Formula	Space group	Functional	Result
RbAu2As	Cmcm	r2SCAN+SOC	valence-band spin splitting 0.00 meV; spin-splitting coefficient αVB 0.00 eV Å; magnitude of the conduction-band spin splitting 0.00 meV; spin-splitting parameter α of the conduction band 0.00 eV Å
RbScP2S6	#43	r2SCAN+SOC	valence-band spin splitting 5 meV; magnitude of the conduction-band spin splitting 3 meV
C4H9O3ReS	P212121	r2SCAN+SOC	valence-band spin splitting 0.00 meV; magnitude of the conduction-band spin splitting 15 meV; spin-splitting parameter α of the conduction band 0.11 eV Å
IrSF	#156	r2SCAN+SOC	valence-band spin splitting 130 meV; spin-splitting coefficient αVB 0.51 eV Å; magnitude of the conduction-band spin splitting 440 meV
Ba2Bi2Si4O13	#15	r2SCAN+SOC	valence-band spin splitting 0.00 meV; spin-splitting coefficient αVB 0.00 eV Å; magnitude of the conduction-band spin splitting 0.00 meV; spin-splitting parameter α of the conduction band 0.00 eV Å
Hf2ON2	#1	r2SCAN+SOC	valence-band spin splitting 33 meV; spin-splitting coefficient αVB 0.25 eV Å; magnitude of the conduction-band spin splitting 0.00 meV; spin-splitting parameter α of the conduction band 0.06 eV Å
RbBBr3	#58	r2SCAN+SOC	valence-band spin splitting 0.00 meV; spin-splitting coefficient αVB 0.00 eV Å; magnitude of the conduction-band spin splitting 0.00 meV; spin-splitting parameter α of the conduction band 0.00 eV Å
AgCu2TaS4	P-42m	r2SCAN+SOC	valence-band spin splitting 0.00 meV; spin-splitting coefficient αVB 0.08 eV Å; magnitude of the conduction-band spin splitting 18 meV; spin-splitting parameter α of the conduction band 0.28 eV Å
C12H8O4Pb	C2/c	r2SCAN+SOC	valence-band spin splitting 0.00 meV; spin-splitting coefficient αVB 0.00 eV Å; magnitude of the conduction-band spin splitting 0.00 meV; spin-splitting parameter α of the conduction band 0.00 eV Å
C2H2ClN3	#29	r2SCAN+SOC	valence-band spin splitting 0.00 meV; magnitude of the conduction-band spin splitting 0.00 meV
Co2Sn3Se3	R-3	r2SCAN+SOC	valence-band spin splitting 0.00 meV; spin-splitting coefficient αVB 0.00 eV Å; magnitude of the conduction-band spin splitting 0.00 meV; spin-splitting parameter α of the conduction band 0.00 eV Å
YRuH5	#71	r2SCAN+SOC	valence-band spin splitting 0.00 meV; spin-splitting coefficient αVB 0.00 eV Å; magnitude of the conduction-band spin splitting 0.00 meV; spin-splitting parameter α of the conduction band 0.00 eV Å
BaSc2Ge3O10	#11	r2SCAN+SOC	valence-band spin splitting 0.00 meV; spin-splitting coefficient αVB 0.00 eV Å; magnitude of the conduction-band spin splitting 0.00 meV; spin-splitting parameter α of the conduction band 0.00 eV Å
BaPdH2Cl8	#2	r2SCAN+SOC	valence-band spin splitting 0.00 meV; spin-splitting coefficient αVB 0.00 eV Å; magnitude of the conduction-band spin splitting 0.00 meV; spin-splitting parameter α of the conduction band 0.00 eV Å
tetrafluoroethylene (C2F4)	#14	r2SCAN+SOC	valence-band spin splitting 0.00 meV; spin-splitting coefficient αVB 0.00 eV Å; magnitude of the conduction-band spin splitting 0.00 meV; spin-splitting parameter α of the conduction band 0.00 eV Å
LiTl3O2	#12	r2SCAN+SOC	valence-band spin splitting 0.00 meV; spin-splitting coefficient αVB 0.00 eV Å; magnitude of the conduction-band spin splitting 0.00 meV; spin-splitting parameter α of the conduction band 0.00 eV Å
C7H9CuIN	#15	r2SCAN+SOC	valence-band spin splitting 0.00 meV; spin-splitting coefficient αVB 0.00 eV Å; magnitude of the conduction-band spin splitting 0.00 meV; spin-splitting parameter α of the conduction band 0.00 eV Å
BaSrSiO4	#11	r2SCAN+SOC	valence-band spin splitting 0.00 meV; spin-splitting coefficient αVB 0.00 eV Å; magnitude of the conduction-band spin splitting 0.00 meV; spin-splitting parameter α of the conduction band 0.00 eV Å
Sc(OH)I2·5H2O	#2	r2SCAN+SOC	valence-band spin splitting 0.00 meV; spin-splitting coefficient αVB 0.00 eV Å; magnitude of the conduction-band spin splitting 0.00 meV; spin-splitting parameter α of the conduction band 0.00 eV Å
Ca(H2PO2)2	C2/c	r2SCAN+SOC	valence-band spin splitting 0.00 meV; spin-splitting coefficient αVB 0.00 eV Å; magnitude of the conduction-band spin splitting 0.00 meV; spin-splitting parameter α of the conduction band 0.00 eV Å
Na3RhH6	#62	r2SCAN+SOC	valence-band spin splitting 0.00 meV; spin-splitting coefficient αVB 0.00 eV Å; magnitude of the conduction-band spin splitting 0.00 meV; spin-splitting parameter α of the conduction band 0.00 eV Å
Pb3GeSe4	#160	r2SCAN+SOC	valence-band spin splitting 39 meV; spin-splitting coefficient αVB 0.30 eV Å; magnitude of the conduction-band spin splitting 130 meV; spin-splitting parameter α of the conduction band 0.38 eV Å
NaPbBr2Cl	#63	r2SCAN+SOC	valence-band spin splitting 0.00 meV; spin-splitting coefficient αVB 0.00 eV Å; magnitude of the conduction-band spin splitting 0.00 meV; spin-splitting parameter α of the conduction band 0.00 eV Å
LaAuSn	#216	r2SCAN+SOC	valence-band spin splitting 0.00 meV; magnitude of the conduction-band spin splitting 0.00 meV